First-principles data

YbPdSn (space group P-62m) | r2SCAN | g(EF): 1.07 per eV per atom
Y3PtZn3 (space group Imm2) | r2SCAN | g(EF): 0.75 per eV per atom
MnNiSi2 (space group P21) | r2SCAN | g(EF): 0.18 per eV per atom
Ca6Au5Ga (space group Immm) | r2SCAN | g(EF): 0.57 per eV per atom
Ta2RhTe6 (space group C2/m) | r²SCAN+rVV10 | g(EF): 0.43 per eV per atom
Y6GaBi2 (space group P-62m) | r²SCAN+rVV10 | g(EF): 0.72 per eV per atom
Mg2Co3 (space group C2/m) | r2SCAN | g(EF): 0.66 per eV per atom
Fe3RhPt12 (space group P4/mmm) | r2SCAN | g(EF): 0.92 per eV per atom
Ti9Ta4Al11 (space group Cmmm) | r2SCAN | g(EF): 0.53 per eV per atom
TaNb6Sn (space group Pm-3) | r2SCAN | g(EF): 0.83 per eV per atom
CrRhAl2 (space group Fm-3m) | r2SCAN | g(EF): 0.32 per eV per atom
MnCo5Zn6 (space group Immm) | r2SCAN | g(EF): 0.41 per eV per atom
K5Ce2(SO4)6·H2O (space group Cc) | r²SCAN+U | g(EF): 0.27 per eV per atom
Sr2Mg4InGe3 (space group P-4m2) | r2SCAN | g(EF): 0.23 per eV per atom
Sr2PdInO6 (space group P21/c) | r2SCAN | g(EF): 0.54 per eV per atom
CoRh5 (space group P2/m) | r2SCAN | g(EF): 1.11 per eV per atom